DFT results

## Sn2GeSiO8 (space group I-4, #82)
DFT-PBE results
volume of the conventional unit cell: 251.4 Å³
number of formula units Z: 2

## CoMn (space group R-3m, #166)
DFT (LDA) results
remark: doubtful
unit cell volume (hexagonal axes): 59.00 Å³
number of atoms in the cell: 6

## Sr3ZnAl4 (space group Pmmn)
DFT-r2SCAN results
conventional cell volume (16 atoms): 448.8 Å³

## trigonal barium disilicide (space group P-3m1, #164)
DFT-PBEsol results
unit cell volume: 73.96 Å³
number of formula units Z: 1
volume per atom: 24.65 Å³

## Cs2LaIO6 (space group R-3m, #166)
r2SCAN+rVV10 results
volume of the unit cell (hexagonal axes, Z = 6): 1096 Å³

## Ir3Te5Se (space group Cm, #8)
DFT-r2SCAN results
volume of the conventional unit cell: 422.0 Å³
number of atoms in the cell: 18

## Na2ThTe3 (space group C2/m)
r2SCAN+rVV10 results
volume of the unit cell (Z = 4): 789.8 Å³

## PtGeTe (space group Pca2_1, #29)
DFT-r2SCAN results
unit-cell volume: 250.6 Å³
number of atoms in the cell: 12

## Zr4NiPd (space group I422, #97)
DFT-PBEsol results
unit cell volume (12 atoms): 223.7 Å³

## ScV3O6 (space group R3, #146)
MACE-MPA-0 (machine-learned potential) results
unit cell volume (hexagonal axes): 329.5 Å³
number of formula units Z: 3

## Zr2VCN2 (space group P3m1, #156)
PET-MAD-S 1.6 (machine-learned potential) results
cell volume: 67.48 Å³
number of formula units Z: 1

## CrO(PO4) (space group P4/n)
DFT-r2SCAN results
unit cell volume (Z = 2): 166.3 Å³
volume per atom: 11.88 Å³

## Hf2Ti3GeO12 (space group Cmm2, #35)
DFT-r2SCAN results
conventional cell volume (36 atoms): 393.1 Å³

## CoPtRu2Si5 (space group P3m1, #156)
r2SCAN+rVV10 results
unit-cell volume (Z = 1): 130.6 Å³
volume per atom: 14.51 Å³

## Au4Al (space group C2/m, #12)
DFT-PBEsol results
cell volume V (10 atoms): 165.6 Å³

## CdHgSe2 (space group R3m, #160)
AM05 results
conventional cell volume (hexagonal axes): 347.6 Å³
number of formula units Z: 3

## C15H10Te2 (space group P-1, #2)
rVV10 results
unit-cell volume: 627.2 Å³
number of formula units Z: 2

## ZnSn2F6 (space group P2_1/c, #14)
DFT-r2SCAN results
unit cell volume: 328.5 Å³
number of formula units Z: 2

## Pb3ZrTi2O9 (space group P4mm, #99)
DFT-HSE06 results
unit cell volume: 206.8 Å³
number of atoms in the cell: 15
volume per atom: 13.79 Å³

## K2CdSnCl6 (space group R3, #146)
DFT-r2SCAN results
conventional cell volume (hexagonal axes, 30 atoms): 888.0 Å³

## ordered Hf0.2Zr0.8Se2 (space group C2/m, #12)
PET-OMat-S+D3(BJ) (machine-learned potential) results
cell volume V: 730.8 Å³
number of atoms in the cell: 30
volume per atom: 24.36 Å³

## Ag2MgGeS4 (space group C2)
MACE-MPA-0+D3(BJ) (machine-learned potential) results
volume of the conventional unit cell: 352.7 Å³
number of atoms in the cell: 16

## Cs3TaSe4 (space group I-42m, #121)
DFT-PBEsol results
unit cell volume (Z = 2): 788.4 Å³
volume per atom: 49.27 Å³

## GeRuSiO6 (space group P2_1, #4)
DFT-r2SCAN results
cell volume V: 793.4 Å³
number of atoms in the cell: 72